First-principles data

| Compound | Space group | Theory | Electronic density of states at the Fermi level N(EF) [per eV per atom] |
|---|---|---|---|
| Mg2IrGe | P63/mmc | r2SCAN | 0.26 |
| VCuGa | I4mm | r2SCAN | 0.41 |
| InGa3 | Cmcm | r2SCAN | 0.34 |
| La2NiRhO6 | C2/m | r²SCAN+U | 0.078 |
| TaNb2Au | Cmmm | r2SCAN | 0.66 |
| Pd2Te3 | R-3c | r²SCAN+rVV10 | 0.48 |
| TiCu4Zn3 | P4/mmm | r2SCAN | 0.39 |
| V3W13 | Amm2 | r2SCAN | 0.36 |